{"formula": "Al2YSi2", "sg": "P-3m1", "xc": "r2SCAN", "unit cell volume (5 atoms) [Å³]": 99.90, "volume per atom [Å³]": 19.98}
{"formula": "ScInN2", "sg": "Cmmm", "xc": "r2SCAN", "unit cell volume [Å³]": 290.6, "number of atoms in the cell": 24}
{"formula": "Fe2BiMnO6", "sg": "R3", "xc": "CHGNet 0.3.0 (machine-learned potential)", "remark": "not the ground state", "unit cell volume (hexagonal axes, Z = 3) [Å³]": 359.4}
{"formula": "ordered Zr0.75Ti0.25Se0.5Te1.5", "sg": "P2/m", "xc": "r²SCAN+D3(BJ)", "unit cell volume (12 atoms) [Å³]": 346.3, "volume per atom [Å³]": 28.86}
{"formula": "In3AlMg2Y6", "sg": "I4mm", "xc": "PET-MAD-S 1.6 (machine-learned potential)", "unit cell volume [Å³]": 632.0, "number of formula units Z": 2}
{"formula": "C15 Al2Y", "xc": "r2SCAN", "unit cell volume [Å³]": 484.6, "number of atoms in the cell": 24}
{"formula": "Hf3N4", "sg": "R-3m", "xc": "r2SCAN", "unit cell volume (hexagonal axes, Z = 3) [Å³]": 249.7, "volume per atom [Å³]": 11.89}
{"formula": "Nb2CS2", "sg": "R-3m", "xc": "r²SCAN+rVV10", "unit cell volume (hexagonal axes, Z = 3) [Å³]": 240.5}
{"formula": "Ge2TiSiO8", "sg": "Pmmm", "xc": "r2SCAN", "unit cell volume (12 atoms) [Å³]": 111.1, "volume per atom [Å³]": 9.255}
{"formula": "Rb2SbF5", "sg": "Cmcm", "xc": "PBEsol", "unit cell volume [Å³]": 604.3, "number of formula units Z": 4, "volume per atom [Å³]": 18.89}
{"formula": "Al5In2As4Sb3", "sg": "R3m", "xc": "revPBE0+SOC", "unit cell volume (hexagonal axes, Z = 3) [Å³]": 1151, "volume per atom [Å³]": 27.41}
{"formula": "GaAc2N3", "sg": "P21/c", "xc": "r²SCAN+rVV10", "unit cell volume (24 atoms) [Å³]": 412.8, "volume per atom [Å³]": 17.20}
{"formula": "PtZrSe2Te2", "sg": "C2/m", "xc": "optB88-vdW", "unit cell volume (Z = 2) [Å³]": 317.0, "volume per atom [Å³]": 26.42}
{"formula": "VNbTa4N6", "sg": "P-6", "xc": "r²SCAN+SOC", "unit cell volume [Å³]": 132.4, "number of formula units Z": 1}
{"formula": "Ag3Ta5", "sg": "C2/m", "xc": "WC", "unit cell volume [Å³]": 279.1, "number of formula units Z": 2, "volume per atom [Å³]": 17.44}
{"formula": "Rh10CrV", "sg": "Cm", "xc": "PBEsol", "unit cell volume [Å³]": 317.7, "number of atoms in the cell": 24}